r²SCAN+rVV10 gives rhombohedral CsGeBr3 (space group R3m) a bulk modulus of 14 GPa.